DFT results

| Crystal | Symmetry | System | Functional | Result |
|---|---|---|---|---|
| IrTa7 | No. 200 | - | r2SCAN meta-GGA | energy of formation -0.27 eV per atom |
| Ga2Ni3Mn | No. 164 | -1.5% biaxial strain in the (0001) plane | DFT (PBEsol) | volume 11.5 Å³ per atom |